Task: estimate the r²SCAN result for the Mössbauer signal from 119Sn nuclei in CaAgSn (P-6m2).
Answer: site-averaged isomer shift δ<sub>IS</sub> (CaSnO<sub>3</sub> or SnO<sub>2</sub> reference) 1.87 mm/s

Task: estimate the r²SCAN result for the Mössbauer signal from 119Sn nuclei in La<sub>2</sub>Cu<sub>3</sub>InSn<sub>4</sub> (P-4m2).
Answer: site-averaged isomer shift δ<sub>IS</sub> (CaSnO<sub>3</sub> or SnO<sub>2</sub> reference) 1.85 mm/s